Calculated properties

CsCl-type CsI (Pm-3m) / MACE-MPA-0 (machine-learned potential) / cell volume 102.3 Å³ / number of formula units Z 1 / volume per atom 51.16 Å³
Cr₄Al₂Cs₃F₂₁ (Cmcm, No. 63) / r2SCAN+rVV10 / cell volume 1776 Å³ / number of atoms in the cell 120
KSbSe₂ (P1̄, No. 2) / r²SCAN / cell volume 505.3 Å³ / number of atoms in the cell 16
ZrPd2Ga (P63/mmc) / DFT-LDA / cell volume (Z = 2) 130.8 Å³
CSi₄ (I4̄m2, No. 119) / DFT-LDA / cell volume 304.7 Å³ / number of atoms in the cell 20
Ti3TaIn2 (P4/mmm) / SCAN+rVV10 / cell volume (Z = 1) 109.1 Å³
AlAuZr₂ (I4/mmm, No. 139) / r²SCAN (remark: doubtful) / cell volume (8 atoms) 153.9 Å³
GaPt₂Sr₂Ge (P4mm, No. 99) / SevenNet-l3i5 (machine-learned potential) (remark: doubtful: it relaxed to a cell whose proportions differ from the given one's by over 8%) / cell volume (6 atoms) 155.1 Å³
InScO₃ (R3c, No. 161) / HSE / cell volume (hexagonal axes) 367.2 Å³ / number of atoms in the cell 30
LuSc2O3Cl3 (Pmmn) / r2SCAN+rVV10 / cell volume (18 atoms) 344.5 Å³
WNbTaHfSi₂ (Cm, No. 8) / PET-MAD-S 1.6 (machine-learned potential) / cell volume 193.6 Å³ / number of formula units Z 2
TaAlCa₂O₆ (P2₁/c, No. 14) / r²SCAN / cell volume 221.2 Å³ / number of formula units Z 2